Hf$_{6}$TeSe$_{3}$ (space group Amm2)
functional: DFT-LDA
remark: doubtful: it includes the strain energy of another functional's geometry
energy of mixing from Hf3Te2 and Hf3Se2 in the I4/mmm structure: 7.200 meV/atom